Q: What does PBEsol+DMFT give for Sn2Zn4Co4SiGe (space group #44)?
A: The electronic heat capacity coefficient is 20.71 mJ/(mol K²).

Q: What does PBEsol+DMFT give for WVGe2Si2 (space group #12)?
A: The electronic heat capacity coefficient is 5.556 mJ/(mol K²).

Q: What does PBEsol+DMFT give for Al3Rh2 (space group #164)?
A: The electronic heat capacity coefficient is 7.130 mJ/(mol K²).

Q: What does PBEsol+DMFT give for Al4Co3Pt (space group #229)?
A: The electronic heat capacity coefficient is 35.296 mJ/(mol K²).

Task: estimate the PBEsol+DMFT result for PdFeS2 (space group #187) (4 GPa).
Answer: electronic heat capacity coefficient 11.148 mJ/(mol K²)

Task: estimate the PBEsol+DMFT result for Ti4CO2N (space group #123) ((1+1) SL).
Answer: electronic heat capacity coefficient 12.600 mJ/(mol K²)

Q: What does PBEsol+DMFT give for a (110)-oriented surface of GaCo2Ge (space group #225) (4.0 Å thick film)?
A: The electronic heat capacity coefficient is 22.532 mJ/(mol K²).

Task: estimate the PBEsol+DMFT result for VSb2 (space group #140) (constrained to the FeSb2 lattice).
Answer: electronic heat capacity coefficient 11.325 mJ/(mol K²)

Q: What does PBEsol+DMFT give for Cr2HfN (space group #129)?
A: The electronic heat capacity coefficient is 6.912 mJ/(mol K²).

Task: estimate the PBEsol+DMFT result for FeNiP (space group P-62m).
Answer: electronic heat capacity coefficient 32.76 mJ/(mol K²)

Q: What does PBEsol+DMFT give for Nb2TaTiGe2 (space group #99)?
A: The electronic heat capacity coefficient is 8.880 mJ/(mol K²).

Q: What does PBEsol+DMFT give for a thin (010)-oriented layer of Ni3Co2As2 (roughly 11 angstroms thick, using the ordered phase's crystallographic axes)?
A: The electronic heat capacity coefficient is 48.867 mJ/(mol K²).

Task: estimate the PBEsol+DMFT result for Pt5Pd3Nb (space group #44).
Answer: electronic heat capacity coefficient 17.649 mJ/(mol K²)

Q: What does PBEsol+DMFT give for L21 AlNi2V?
A: The electronic heat capacity coefficient is 11.336 mJ/(mol K²).
Experiment gives it a Sommerfeld coefficient of 14.168 mJ/(mol K²) (Heusler).

Task: estimate the PBEsol+DMFT result for Al6Ni2Co3Rh (space group #139).
Answer: electronic heat capacity coefficient 25.81 mJ/(mol K²)

Task: estimate the PBEsol+DMFT result for Co4CuFeSc2C2 (space group #139) (8 GPa).
Answer: electronic heat capacity coefficient 21.02 mJ/(mol K²)

Q: What does PBEsol+DMFT give for Al4Rh3 (space group #166)?
A: The electronic heat capacity coefficient is 8.519 mJ/(mol K²).

Q: What does PBEsol+DMFT give for NbMg2Sb3 (space group #63)?
A: The electronic heat capacity coefficient is 6.798 mJ/(mol K²).

Q: What does PBEsol+DMFT give for V4C2AsP3 (space group #6)?
A: The electronic heat capacity coefficient is 11.59 mJ/(mol K²).

Task: estimate the PBEsol+DMFT result for NbHf3C4 (space group #123).
Answer: electronic heat capacity coefficient 4.024 mJ/(mol K²)

Task: estimate the PBEsol+DMFT result for Ga3Co2Ir (space group #123).
Answer: electronic heat capacity coefficient 13.998 mJ/(mol K²)

Task: estimate the PBEsol+DMFT result for Ni5GaP (space group P4/mmm) (on the lattice of Pd5GaP).
Answer: electronic heat capacity coefficient 7.721 mJ/(mol K²)

Q: What does PBEsol+DMFT give for CoRhCaP2 (space group #119) (4 GPa)?
A: The electronic heat capacity coefficient is 10.130 mJ/(mol K²).

Q: What does PBEsol+DMFT give for Ni3Pt (space group P63/mmc)?
A: The electronic heat capacity coefficient is 42.64 mJ/(mol K²).

Q: What does PBEsol+DMFT give for Cu2Co3W (space group #123)?
A: The electronic heat capacity coefficient is 69.54 mJ/(mol K²).

Task: estimate the PBEsol+DMFT result for Zr2VAl3 (space group R-3m) (-2.4% uniaxial strain along [0001]).
Answer: electronic heat capacity coefficient 24.636 mJ/(mol K²)

Q: What does PBEsol+DMFT give for Nb2Ta3TiN6 (space group #155)?
A: The electronic heat capacity coefficient is 9.72 mJ/(mol K²).

Task: estimate the PBEsol+DMFT result for orthorhombic Fe3B (space group #62).
Answer: electronic heat capacity coefficient 66.80 mJ/(mol K²)

Task: estimate the PBEsol+DMFT result for a thin (10-10)-oriented layer of CuTi6Te2 (roughly 12 angstroms thick, using the ordered phase's crystallographic axes).
Answer: electronic heat capacity coefficient 62.334 mJ/(mol K²)

Q: What does PBEsol+DMFT give for In6Rh (space group #123) (constrained to the NiIn6 lattice)?
A: The electronic heat capacity coefficient is 8.750 mJ/(mol K²).

Q: What does PBEsol+DMFT give for Bi2NiCoZr2 (space group #115)?
A: The electronic heat capacity coefficient is 7.260 mJ/(mol K²).

Task: estimate the PBEsol+DMFT result for Ni2Ta3 (space group #139).
Answer: electronic heat capacity coefficient 9.205 mJ/(mol K²)